DFT results

Task: estimate the r²SCAN result for CrFe10V3 (Amm2) (remark: doubtful).
Answer: mean atomic volume 11.9 Å³/atom